* RbCuC2 in P42/mmc, tetragonal: HSE unit cell volume 207.9 Å³, number of atoms in the cell 8
* LiBaSrO6At in F-43m, cubic: GGA-PBEsol unit cell volume (Z = 4) 543.8 Å³, volume per atom 13.59 Å³
* Li4Ag2InBi in R3m, rhombohedral: MACE-MPA-0 (machine-learned potential) conventional cell volume (hexagonal axes) 457.8 Å³, number of formula units Z 3
* Hf2SbN2 in C2/m, monoclinic: r²SCAN cell volume 385.0 Å³, number of formula units Z 4, volume per atom 19.25 Å³
* Zr3PtS8 in R-3m, rhombohedral: PET-MAD-S 1.6 (machine-learned potential) volume of the unit cell (hexagonal axes) 823.9 Å³, number of atoms in the cell 36
* Zn2HfO4 in C2/m, monoclinic: PBEsol+U cell volume V (Z = 2) 172.9 Å³
* Sn5Se7 in C2/m, monoclinic: r2SCAN+rVV10 volume of the unit cell 641.5 Å³, number of formula units Z 2, volume per atom 26.73 Å³
* Ge2Sn3C3 in Pm: PET-MAD-S 1.6 (machine-learned potential) cell volume 141.0 Å³, number of atoms in the cell 8
* fluorite-type gold dialuminide: GGA-PBEsol cell volume (Z = 4) 216.3 Å³
* Li13Cr5O18 in C2/c, monoclinic: r2SCAN+U+rVV10 volume of the conventional unit cell 1175 Å³, number of formula units Z 4
* TaZr2Mn in Immm, orthorhombic: HSE volume of the conventional unit cell (Z = 2) 145.9 Å³
* WSBr4 in I4: r2SCAN+rVV10 unit cell volume 365.2 Å³, number of formula units Z 2
* TiPtGe in P4/nmm, tetragonal: r²SCAN cell volume V 111.1 Å³, number of atoms in the cell 6, volume per atom 18.52 Å³
* BaPd2Ga in Pmmn, orthorhombic: r2SCAN+rVV10 cell volume V 185.6 Å³, number of atoms in the cell 8
* Pd3Sb2 in Ibam, orthorhombic: HSE volume of the unit cell (20 atoms) 378.0 Å³, volume per atom 18.90 Å³
* WSiGe2 in P-4m2, tetragonal: GGA-PBE conventional cell volume (Z = 1) 91.60 Å³
* HfZrC in Imma, orthorhombic: r²SCAN volume of the conventional unit cell (Z = 8) 406.8 Å³
* Sc2S in P4/nmm: r2SCAN+D3(BJ) conventional cell volume (6 atoms) 120.6 Å³
* Ti4P3 in I-43d, cubic: r²SCAN unit cell volume 407.1 Å³, number of formula units Z 4, volume per atom 14.54 Å³
* MgCo2AsP in I4mm, tetragonal: HSE unit cell volume 133.2 Å³, number of atoms in the cell 10, volume per atom 13.32 Å³
* Ca3H2I4 in I4/mmm: r²SCAN volume of the conventional unit cell (18 atoms) 704.1 Å³
* TiWB in Cmcm, orthorhombic: HSE unit-cell volume 145.8 Å³, number of formula units Z 4
* TiIr2Al5 in I4/mmm, tetragonal: BEEF-vdW conventional cell volume (16 atoms) 242.7 Å³
* Sc2GeO5 in Cmc21: HSE unit cell volume 385.7 Å³, number of formula units Z 4, volume per atom 12.05 Å³
* La2Bi2O4I3Br in I4mm, tetragonal: r2SCAN+D3(BJ) volume of the conventional unit cell 594.1 Å³, number of atoms in the cell 24, volume per atom 24.75 Å³
* Ti5Nb5V2 in C2/m, monoclinic: r²SCAN volume of the conventional unit cell 411.4 Å³, number of atoms in the cell 24, volume per atom 17.14 Å³
* Cs4Pu3O10 in P-1, triclinic: r2SCAN+U conventional cell volume 632.7 Å³, number of atoms in the cell 34
* ThSnSe in P4/nmm, tetragonal: r2SCAN+rVV10 conventional cell volume (Z = 2) 158.0 Å³, volume per atom 26.33 Å³
* MgGe2 in R-3m, rhombohedral: HSE unit cell volume (hexagonal axes, Z = 3) 188.2 Å³
* La2Zn2BN3 in Immm: r²SCAN unit-cell volume (32 atoms) 523.8 Å³
* Al8PAs7 in Cm, monoclinic: MACE-MPA-0 (machine-learned potential) unit cell volume 736.7 Å³, number of formula units Z 2
* SrAu5 in F-43m, cubic: mBEEF cell volume (Z = 4) 482.0 Å³